monoclinic Sc₂NiCu₆ (C2/m) | DFT-PBEsol | cell volume V: 236.4 Å³ | number of formula units Z: 2
rhombohedral Ir₃Te₈ (R-3) | DFT-r2SCAN | conventional cell volume (hexagonal axes, Z = 3): 823.7 Å³
tetragonal MgSc₃Fe₂ (P4/mmm) | DFT-r2SCAN | unit-cell volume (Z = 1): 106.8 Å³
B3As2Sb (P3m1) | DFT-PBE | cell volume V: 92.28 Å³ | number of formula units Z: 1 | volume per atom: 15.38 Å³
tetragonal CuAgIn₁₂Bi₂ (I4/mmm) | DFT-PBEsol | cell volume V (Z = 2): 786.8 Å³ | volume per atom: 24.59 Å³
rhombohedral Ga₂Al₂As₃Sb (R3m) | GFN1-xTB (tight binding) | cell volume V (hexagonal axes): 573.5 Å³ | number of formula units Z: 3 | volume per atom: 23.90 Å³
monoclinic ZrV₃O₉ (C2) | r2SCAN+U | unit cell volume: 354.4 Å³ | number of atoms in the cell: 26
orthorhombic TaMo₅Pt₁₀ (Immm) | EAM (force field) | volume of the conventional unit cell: 499.4 Å³ | number of formula units Z: 2
rock salt potassium bromide (Fm-3m) | DFT-PBEsol | volume of the unit cell: 280.6 Å³ | number of formula units Z: 4
tetragonal Ag₂ZnAsSe₄ (I-4) | PET-MAD-S 1.6 (machine-learned potential) | cell volume V (16 atoms): 411.2 Å³
monoclinic Mg₄BeSi₁₀O₂₅ (Cc) | DFT-r2SCAN | volume of the unit cell: 2157 Å³ | number of formula units Z: 4 | volume per atom: 13.48 Å³
ZrSi2N4 (R3m) | DFT-PBEsol | unit-cell volume (hexagonal axes): 435.4 Å³ | number of atoms in the cell: 42 | volume per atom: 10.37 Å³
orthorhombic aluminum tetraoxycarbide (Al₄CO₄) (Cmc2₁) | SCAN | cell volume V (Z = 4): 442.1 Å³
orthorhombic Ti₂Au₃Sn₃ (Imm2) | DFT-r2SCAN | unit cell volume (16 atoms): 371.2 Å³
Zr2Co2Au (Immm) | DFT-PBEsol | conventional cell volume (10 atoms): 159.4 Å³ | volume per atom: 15.94 Å³
orthorhombic cadmium antimonide (CdSb) (Pbca) | vdW-DF-cx | unit-cell volume: 466.3 Å³ | number of formula units Z: 8 | volume per atom: 29.14 Å³
monoclinic La₄Zn₄AlIn₃ (Pm) | MACE-MPA-0 (machine-learned potential) | unit cell volume: 301.4 Å³ | number of formula units Z: 1
tetragonal Y₂PoTe (P4/mmm) | rev-vdW-DF2 | unit cell volume (Z = 1): 121.6 Å³ | volume per atom: 30.40 Å³
chalcopyrite silver gallium selenide | PET-MAD-S 1.6 (machine-learned potential) | unit-cell volume (16 atoms): 397.9 Å³ | volume per atom: 24.87 Å³
MoCuSi (P4/nmm) | DFT-r2SCAN | unit cell volume: 78.72 Å³ | number of formula units Z: 2 | volume per atom: 13.12 Å³
orthorhombic Ba₂HfTiRh₂As₄ (C222) | mBEEF | unit cell volume: 455.2 Å³ | number of formula units Z: 2
orthorhombic HfSi₆ (Cmcm) | DFT-r2SCAN | unit cell volume: 1572 Å³ | number of atoms in the cell: 84
Ga2AlNAs2 (I-4m2) | DFT-HSE06 | unit cell volume (12 atoms): 221.0 Å³
monoclinic GaNbO₂ (P2₁/m) | DFT-r2SCAN | unit cell volume (32 atoms): 475.5 Å³
Bi5In2O12 (C2/m) | DFT-r2SCAN | cell volume V: 549.9 Å³ | number of formula units Z: 2
trigonal KHgNbBr₆ (P-31c) | r2SCAN+rVV10 | unit-cell volume (18 atoms): 640.1 Å³
tetragonal ZrWGe₂Si₂ (P4mm) | revTPSS | volume of the unit cell (Z = 1): 92.53 Å³
cubic MgTiIrZn (F-43m) | MS2 | volume of the conventional unit cell: 239.5 Å³ | number of atoms in the cell: 16 | volume per atom: 14.97 Å³
tetragonal Ba₇I₂F₁₂ (I4/mmm) | DFT-r2SCAN | cell volume V (42 atoms): 961.8 Å³
orthorhombic Ga₂PSb (Pmc2₁) | DFT-HSE06 | cell volume (8 atoms): 194.1 Å³
Pd3PtS4 (Fmmm) | PET-OMat-S (machine-learned potential) | cell volume: 615.9 Å³ | number of atoms in the cell: 32
hexagonal Nb₇Ge₃ (P6₃/mmc) | DFT-r2SCAN | cell volume (20 atoms): 352.6 Å³